Within r2SCAN, ZrS3 (zirconium trisulphide) [P21/m] is found to have a cohesion energy of 5.06 eV atom⁻¹. As measured, AuI (P42/ncm) has a cohesive energy of 501 kJ/mol (heats of formation). Within diffusion Monte Carlo, AuI (aurous iodide) [P42/ncm] (on the r2SCAN+rVV10 structure) is found to have a cohesion energy of 2.30 eV atom⁻¹. Measurements on Ge (Fd-3m) find a cohesive energy of 3.9 eV per atom (diamond). diamond-cubic Ge [Fd-3m] was studied in r2SCAN, where its cohesion energy equals 3.88 eV atom⁻¹.